Calculations on K2Se2 (potassium diselenide) [P-62m, #189] with r2SCAN+rVV10 yield a 50 K vibrational entropy of 30.8 J/(mol K), a 100 K vibrational entropy of 76.8 J/(mol K), a 200 K vibrational entropy of 137.2 J/(mol K), a 298 K vibrational entropy of 175.6 J/(mol K), a 600 K vibrational entropy of 244.0 J/(mol K) and a 1000 K vibrational entropy of 294.8 J/(mol K).
With r2SCAN+rVV10, we obtain for Ca3Te2S [P-3m1] a 50 K vibrational entropy of 24.0 J/(mol K), a 100 K vibrational entropy of 76.8 J/(mol K), a 200 K vibrational entropy of 160.8 J/(mol K), a 298 K vibrational entropy of 216.0 J/(mol K), a 600 K vibrational entropy of 318.0 J/(mol K) and a 1000 K vibrational entropy of 394.2 J/(mol K).